PBEsol+DMFT predicts that AgIn2NiBi2 [F222, orthorhombic] has an electronic heat capacity coefficient γ of 8.550 mJ/(mol K²).
PBEsol+DMFT gives Co2Pd2Ni [I4mm] an electronic heat capacity coefficient γ of 109.05 mJ/(mol K²).
r²SCAN gives Nb3Co8Al [P3m1, trigonal] an energy above hull of 81 meV/atom, a cohesive energy of 5.17 eV/atom, a states at Fermi level of 1.09 per eV per atom, an unenhanced Sommerfeld coefficient of 30.8 mJ/(mol K²) and a density of 8.42 g/cm³.
r²SCAN predicts that Ba5In [C2/m, monoclinic] has an energy above hull of 24 meV/atom, a cohesive energy of 2.31 eV/atom, a states at Fermi level of 0.89 per eV per atom, an unenhanced Sommerfeld coefficient of 12.60 mJ/(mol K²) and a density of 3.88 g/cm³.
r2SCAN+rVV10 gives Cs5Nb2S4Br9 [Immm] a vibrational entropy (50 K) of 184 J/(mol K), a vibrational entropy (100 K) of 402 J/(mol K), a vibrational entropy (200 K) of 688 J/(mol K), a vibrational entropy (298 K) of 872 J/(mol K), a vibrational entropy (600 K) of 1210 J/(mol K) and a vibrational entropy (1000 K) of 1462 J/(mol K).
PBEsol+DMFT gives a (11-20)-oriented surface of Cr4GeC2As [P-6m2, hexagonal] (4.4 Å thick) an electronic heat capacity coefficient γ of 46.560 mJ/(mol K²).
r²SCAN gives Sr3CaNi [Pm-3m, cubic] an energy above hull of 100 meV/atom, a cohesive energy of 2.37 eV/atom, a states at Fermi level of 0.65 per eV per atom, an unenhanced Sommerfeld coefficient of 7.60 mJ/(mol K²) and a density of 2.87 g/cm³.
r2SCAN+rVV10 gives Hg2MnTi2S6 [C2/m, monoclinic] an energy above hull of 84 meV/atom, a cohesive energy of 4.02 eV/atom, a states at Fermi level of 0.23 per eV per atom, an unenhanced Sommerfeld coefficient of 5.8 mJ/(mol K²), a density of 4.94 g/cm³ and a formation energy with spin-orbit coupling of -0.986 eV/atom.